According to DFT-r2SCAN, V12RuGe3 [Pmmm] has a lightness in the CIE L*a*b* color space of 83, an a* of 0.00, a color parameter b* of 3 and a CIELAB chroma C* of 3.
At the PET-MAD-S 1.6+D3(BJ) (machine-learned potential) level, Bi2Te2O7 [C2/m] (+1% uniaxial strain along [100]) shows a mean atomic volume of 16.2 Å³ per atom.
At the r2SCAN+U level, Cu2MnCl6 [P21/c] shows a formation energy from the elements of -0.97 eV atom⁻¹.
According to r2SCAN with HSE06 band edges, antisite Ba on the Sr sublattice (Ba_Sr) in BaSr3F8 [Pm-3m] (in the growth that favours it most) has a defect formation energy of the 0 charge state for EF at the valence band edge of 0.25 eV and a defect formation energy of the -1 charge state for EF at the valence band edge of 8.77 eV.
According to DFT-HSE06, Tl2Ag2CdF6 [C2/m] has a theoretical minimum vertical gap between the valence and conduction bands of 3.93 eV, a theoretical band gap including spin-orbit coupling of 3.70 eV and a theoretical lowest direct bandgap including spin-orbit interaction of 3.83 eV.
According to DFT (LDA), Br substituting for S (Br_S) (site 5 of 5) in Sn4S5SeTe2 [Pm] (1 in 10) has an average DOS within approximately ±0.4 eV of the Fermi level of 0.283 states/eV per atom.
At the r2SCAN+rVV10 shifted to the HSE06 gap level, RbBr2Cl [R3m] shows a theoretical E_onset − Eg of 0.32 eV, a lowest photon energy with direct absorption coefficient α_dir ≥ 10 μm⁻¹ of 3.60 eV, a linear absorption coefficient (direct transitions, 589 nm) of 0.00 per μm and an ideal solar cell efficiency for a 0.5 μm thick absorber with direct absorption only of 1.1 %.
According to r2SCAN+rVV10 and r2SCAN, AgGaP2S6 [C2] has a centre of the most intense infrared absorption band of 553 1/cm, an IIR of the strongest band of 779 km/mol, a total infrared absorption intensity of 3438 km/mol and a frequency of the highest polar LO mode of 582 1/cm.
According to DFT-HSE06, the (110) surface of CdSnAsP [I212121] (CdSnAs2 termination above CdSnP2, from the bulk band edges) has a valence band maximum below the vacuum level of 5.31 eV.
According to DFT-r2SCAN, CuScSe2 [P3m1] has an electron effective mass m* of 0.85 m_e.
According to DFT-r2SCAN, Sc6As3P2S [C2/m] has a plasma frequency ωp of 3.41 eV, a root-mean-square Fermi velocity of 7.07 ×10⁵ m/s, an interconnect figure of merit ρλ of 30.7 ×10⁻¹⁶ Ω m², a minimum plasma energy ħω_p of 3.03 eV, a maximum Drude plasma frequency of 3.65 eV and a product of resistivity and electron mean free path along the most favourable axis of 27.2 ×10⁻¹⁶ Ω m².
At the DFT-r2SCAN level, monoclinic Y2MoO6 shows a centre of the most intense infrared absorption band of 714 1/cm, an IIR of the strongest band of 1101 km/mol, a total infrared absorption intensity of 8679 km/mol and a frequency of the highest polar LO mode of 880 1/cm.